Computed values

Calculations on SrCaSb in I4/mmm with MACE-MPA-0+D3(BJ) (machine-learned potential) yield a lowest optical phonon at the zone centre (negative if imaginary) of 61.09 cm⁻¹.
Calculations on V3B4 in Immm (+1% uniaxial strain along [100]) with PET-OMat-S (machine-learned potential) yield a lowest optical phonon at the zone centre (negative if imaginary) of 242.0 cm⁻¹.
Calculations on HgCu2BrCl2I in No. 1 (+1.6% (001) biaxial strain) with PET-OMat-S (machine-learned potential) yield a lowest optical phonon at the zone centre (negative if imaginary) of 32.86 cm⁻¹.
Calculations on Pd5Ag4Zn intermetallic in No. 123 with PET-OMAD-S (machine-learned potential) yield a lowest optical phonon at the zone centre (negative if imaginary) of 45.10 cm⁻¹.